Calculated properties

Formula, Space group, System, Theory, Remark, Result, observed
Yb2Eu2Bi2O, I4/mmm, +1.5% biaxial strain in the (001) plane, DFT (PBEsol), 4f moments left out, total magnetic moment per atom 2.0 μ_B/atom, -
Mg2CdSc6In3, C2/m, -, DFT (r2SCAN), -, unit cell dimension a 10.67 angstrom; cell length b 6.487 angstrom; cell parameter along the c axis 7.767 angstrom; density 4.806 g/cm^3; mean NN distance 3.104 angstrom; lattice parameter β (conventional cell) 94.67 degrees, -
CuP3O9, P212121, -, DFT (r2SCAN), -, electron band mass 14.00 m₀, -
V2CoNi, P4/mmm, -, r²SCAN + SOC, -, Ni orbital moment for magnetization along the c axis 0.016 μ_B; Co orbital magnetic moment (spin quantization axis along a) 0.037 μ_B; Ni orbital magnetic moment (spin quantization axis along a) 0.011 μ_B, -
LaPS4, I41/acd, -, r²SCAN and r²SCAN+rVV10, -, frequency of the highest polar LO mode 584 cm^-1, -
ZnAm6Si2S14, P3, -, DFT (r2SCAN), -, ρλ along the worst axis 548 ×10⁻¹⁶ Ω m²; spin polarization of the current 100 %, -
Mn6PtPd, Fm-3m, -, DFT (PBEsol), doubtful, N(E) within ~0.2 eV of EF 1.308 states/eV per atom, -
ZnO, R3m, +4.5% uniaxial strain along [0001], DFT (PBEsol), -, minimum optical phonon frequency ω_min at the Γ point (imaginary modes negative) 77.90 cm^-1, -
P4/nmm LaCuOS(101) on R-3m CaGa2As2(10-14), -, -, r²SCAN+rVV10 with HSE06 band edges, -, hole barrier from LaCuOS into CaGa2As2 -2.05 eV; electron barrier from CaGa2As2 into LaCuOS 0.40 eV, -
Ba8Te4Se3S, R-3m, -, r²SCAN+rVV10, -, electron band mass 0.42 m₀, -
LaPrBr5, P21/m, -, r²SCAN+rVV10 shifted to the HSE06 gap, -, "n (λ = 589 nm, E at 42° to a) 2.06; refractive index at 40° from [001] at a wavelength of 589 nm 2.40; index of refraction for b-polarized light (589 nm) 2.43", -
SrIn(PO4)2, C2/m, -, DFT (r2SCAN), -, magnitude of e²qQ/h at the In site 77.1 MHz; highest pure quadrupole resonance frequency of indium 11.8 MHz; electric field gradient Vzz at P -1.41 ×10²¹ V/m²; P quadrupolar asymmetry parameter ηQ 0.51, -
interstitial Cu at the C49-TiSi2(021)/Si(110) interface, -, 1.19×10¹⁴ per cm², hybrid DFT (HSE06), another sort of site lies lower; an idealized interface; the same calculation in r2SCAN failed its lab check, n-type Schottky barrier ΦBn 0.44 eV; hole barrier height 0.71 eV, -
Ti2WGe2, P4/mbm, -, DFT (r2SCAN), -, 3d-projected local density of states at the Fermi level per eV per titanium atom 0.45; 5d-projected local density of states at the Fermi level per eV per tungsten atom 0.46; 4s-projected local density of states at the Fermi level per eV per germanium atom 0.004; 4p-projected local density of states at the Fermi level per eV per germanium atom 0.064, -
beta-SiC, -, -, hybrid DFT (HSE06), -, calculated band gap Eg 2.2 eV, "band gap 2.2 eV (3C, 298 K)"
AlB2As3, I-4m2, "Al-site Cd (CdAl), 1 in 9", DFT (r2SCAN), -, substitution energy E_sub 1.4 eV, -
Ge3Si3N8, R3, -3% uniaxial strain along [0001], DFT (r2SCAN), -, harmonic average of the effective mass of holes over crystal directions 1.283 m₀; strain energy Es 13.81 meV/atom; axial stress under uniaxial loading (tensile positive) -14.22 GPa, -
Al2Si2O5(OH)4, P1, n-type conduction, r²SCAN + SOC, -, Seebeck coefficient at 600 K and a carrier concentration of 1e+18 cm⁻³ -491 uV/K; Seebeck coefficient at 600 K and a carrier concentration of 1e+19 cm⁻³ -296 uV/K; Seebeck coefficient at 600 K and a carrier concentration of 1e+20 cm⁻³ -122 uV/K, -
InGa7As8, F-43m, "In vacancy (VIn), in the growth that favours it most", r²SCAN with HSE06 band edges, -, E_form (EF at midgap) 2.45 eV, -
PbSb2O6-type SrSb2O6, -, valence-band holes, HSE06 + SOC, "The holes are so heavy that they may hop rather than move in bands, which the calculation assumes", Seebeck coefficient at 600 K and a carrier concentration of 1e+18 cm⁻³ 864 uV/K; Seebeck coefficient at 600 K and a carrier concentration of 1e+19 cm⁻³ 666 uV/K; Seebeck coefficient at 600 K and a carrier concentration of 1e+20 cm⁻³ 468 uV/K; Seebeck coefficient at 600 K and a carrier concentration of 1e+21 cm⁻³ 270 uV/K, -
Ba5Ir2O10, C2221, -, DFT (r2SCAN), -, first-neighbor distance r(Ir–O) 1.91 angstrom; first-neighbor distance r(Ba–O) 2.48 angstrom, -
ZnSe2 (100) (Pa-3) grown on PbTiO3 (100) (Pm-3m), -, -, r²SCAN+rVV10, -, interfacial work of separation 0.454 J/m²; minimum interfacial distance 2.81 angstrom; interface dipole potential -0.253 eV, -
PrPd2Ge, Pnma, -, DFT (r2SCAN), -, G-modulus 35.8 GPa; elastic modulus (E) 97.2 GPa; Poisson's ratio 0.36; density 9.10 g/cm^3; bulk modulus −V(∂P/∂V) 114 GPa; universal anisotropy factor AU 0.33, -
ilmenite-type ZnGeO3, -, at 600 K, DFT (r2SCAN), -, cubic-to-harmonic force ratio in percent at classical thermal displacements 18; four-phonon scattering as a percentage of all scattering of heat-carrying phonons 17; percentage contribution of tunneling to thermal conductivity 14, -
Cu3TaNbO8, P1, -, DFT (r2SCAN), -, E_above_hull 35 meV/atom; crystal binding energy relative to isolated atoms 5.69 eV/atom; density 6.57 g/cm^3; formation enthalpy with spin-orbit coupling -1.931 eV/atom, -
Ba2ScPt4Ga3, P-4m2, -, DFT (r2SCAN), -, bare conduction-electron plasma energy Ep 3.63 eV; smallest principal value of unscreened ħω_p 1.98 eV; lowest bulk plasmon energy 12.01 eV; plasmonic figure of merit −ε′/ε″ at 633 nm 0.39; solar absorptance αs (opaque) 42 %; visible light transmittance of a 10 nm film 37 %, -
TaNb6Pd, Pm-3, -, DFT (r2SCAN), -, interband ε2 at 3 eV 16; interband ε2 at 5 eV 14, -
ZnMnAl4Se8, C2, -, r²SCAN and HSE06, signs depend on the cell's orientation, d14 -0.1 pC/N; d16 -2.4 pC/N; d21 -1.8 pC/N; d22 0.0 pC/N; d23 1.8 pC/N; d25 -1.2 pC/N, -
Ba3Cu9Zn2, Immm, -, DFT (r2SCAN), -, average net Bader charge per Ba atom 1.15 e; average net Bader charge per Cu atom -0.37 e; average net Bader charge per Zn atom -0.05 e, -
La4Rh2Ir, Fdd2, -, DFT (r2SCAN), -, number of 5d electrons per iridium atom in filled states 8.0; mean energy of the filled iridium 5d states measured from the Fermi level -2.68 eV, -
MoC (10-10) (P-6m2) grown on LaScO3 (001) (Pnma), -, -, r²SCAN+rVV10, this method failed a lab check: work of separation, interfacial work of separation 1.73 J/m², -
Mg5GaSn, P4/mmm, -, DFT (r2SCAN), -, total DOS at the Fermi energy calculated with SOC 0.26 per eV per atom, -